First-principles data

* SrBa$_{2}$Si$_{3}$O$_{9}$ (R$\bar{3}$m, rhombohedral): SevenNet-l3i5+D3(BJ) (machine-learned potential) cell volume V (hexagonal axes, Z = 3) 519.0 Å³
* InTe (C2/m, monoclinic): PBE+D3(BJ) volume of the conventional unit cell 241.9 Å³, number of formula units Z 4, volume per atom 30.24 Å³
* MgSr$_{4}$Ba$_{11}$O$_{16}$ (I4/mmm, tetragonal): r²SCAN0 volume of the conventional unit cell 1240 Å³, number of atoms in the cell 64
* Zn$_{2}$Ca$_{2}$Si$_{3}$ (Cmcm, orthorhombic): r²SCAN unit cell volume 533.7 Å³, number of formula units Z 4
* NbTiSc$_{2}$O$_{7}$ (Cm, monoclinic): r²SCAN volume of the conventional unit cell (22 atoms) 296.2 Å³, volume per atom 13.46 Å³
* Mo$_{2}$Fe$_{2}$Ac$_{3}$O$_{13}$ (I4/mmm, tetragonal): r²SCAN+U conventional cell volume (Z = 4) 1029 Å³
* CoReF6 (R-3): r²SCAN+U cell volume (hexagonal axes) 311.3 Å³, number of formula units Z 3
* AlAu$_{4}$Cu$_{5}$ (P$\bar{1}$, triclinic): r²SCAN+rVV10 unit cell volume 140.3 Å³, number of formula units Z 1
* durangite (AlNaAsO$_{4}$F): HSE06 volume of the conventional unit cell (32 atoms) 358.1 Å³
* BiLuO$_{4}$ (P4/nbm, tetragonal): HSE06 unit-cell volume 151.3 Å³, number of formula units Z 2, volume per atom 12.61 Å³
* Ta2RuCoNi4 (Cmmm): r²SCAN+rVV10 cell volume (16 atoms) 196.2 Å³, volume per atom 12.26 Å³
* AlIn$_{6}$P$_{3}$As$_{4}$ (R3m, rhombohedral): SevenNet-l3i5 (machine-learned potential) conventional cell volume (hexagonal axes, Z = 3) 921.9 Å³, volume per atom 21.95 Å³